The (011) surface plane of aragonite (calcium carbonate) was studied in DFT (r2SCAN), where its surface energy equals 0.56 J/m^2. Measurements on CaCO3 (R-3c) find a surface energy of 0.23 J/m² (single crystal, 298 K).
The (101) surface plane of Ga2Sr3O6 (I4/mmm) (3.8 Å thick layer) was studied in DFT-PBEsol, where its surface energy equals 0.85 J/m^2.